First-principles data

When a film of tetragonal magnesium fluoride (100) on monoclinic magnesium metavanadate (001) is calculated with r2SCAN+rVV10 with HSE06 band edges, the valence band offset E_v(film) − E_v(substrate) is -2.63 eV and the conduction band offset E_c(film) − E_c(substrate) is 3.02 eV.

When the (10-1) surface of Y2NiZn (P21/m) (no spin) is calculated with r2SCAN+rVV10, the E_vac − E_F is 3.24 eV.

When Sc₃Zr₅ (Pmm2, no. 25) is calculated with r²SCAN (remark: metallic, and in good metals electrons carry most of the heat), the bulk/shear modulus ratio is 1.87, the speed of longitudinal sound waves is 5.11 km/s, the sound velocity v_T (shear mode) is 2.85 km/s, the mean acoustic wave velocity is 3.18 km/s, the Debye temperature θ_D is 329 K and the amorphous limit of the lattice thermal conductivity is 0.73 W m⁻¹ K⁻¹.

When K2ScPuO4 (P2/m) is calculated with r²SCAN, the electron band mass is 4.70 m₀.